Hf₂ZrTaSe₈ (space group Pm), 2D sheet, 1 layer / r²SCAN+D3(BJ) / energy of cleavage 0.37 J/m²
rhombohedral arsenic telluride, 2D sheet, 3 layers / PET-MAD-S 1.6+D3(BJ) (machine-learned potential) / energy of cleavage 0.39 J/m²
Sn2GeS2Se4 (space group C2/m), sheet, 2 layers / r²SCAN+D3(BJ) / energy of cleavage 0.33 J/m²
MgCd2Cl6 (space group C2/m), sheet, 2 layers / HSE06+D3 / energy of cleavage 0.15 J/m²
RhTeBr (space group P3m1), sheet, 2 layers / rVV10 / energy of cleavage 0.48 J/m²
silicon monotelluride (space group Cmc2₁), 2D sheet, 1 layer / rVV10 / energy of cleavage 0.41 J/m²
nickel disulfide (space group P2₁/c), 2D sheet, 1 layer / r²SCAN+rVV10 / energy of cleavage 0.47 J/m²
rhodium(III) bromide (space group C2/m), 2D sheet, 3 layers / PET-MAD-S 1.6+D3(BJ) (machine-learned potential) / energy of cleavage 0.27 J/m²
Mg2Al2Se3Te2 (space group P-3m1), sheet, 2 layers / rVV10 / energy of cleavage 0.32 J/m²
WMo₂ReS₈ (space group Cm), 2D sheet, 2 layers / rev-vdW-DF2 / energy of cleavage 0.42 J/m²
LaOAt (space group P4/nmm), 2D sheet, 2 layers / r²SCAN+D3(BJ) / energy of cleavage 0.27 J/m²
In₄Ga₂Te₃Se₃ (space group Cm), 2D sheet, 2 layers / r²SCAN+D3(BJ) / energy of cleavage 0.28 J/m²